DFT results

tetragonal ZnAg6Sb (P4/mmm, #123); DFT (r2SCAN); states at the Fermi level per eV per atom of its element (Ag 4d): 0.049; states at the Fermi level per eV per atom of its element (Zn 3d): 0.004; states at the Fermi level per eV per atom of its element (Sb 5s): 0.058; states at the Fermi level per eV per atom of its element (Sb 5p): 0.65
tetragonal Cu4Mg2Sr (I4/mcm, #140); DFT (r2SCAN); states at the Fermi level per eV per atom of its element (Sr 4d): 0.76; states at the Fermi level per eV per atom of its element (Cu 3d): 0.077